Q: What does HSE06 give for orthorhombic In24O56PaV7 in No. 42?
A: The theoretical bandgap energy is 2.89 eV.

Task: estimate the rev-vdW-DF2 result for wittichenite (BiCu3S3).
Answer: theoretical bandgap energy 0.65 eV
Measurements on it find a band gap of 1.2 eV (indirect, approximate, optical absorption).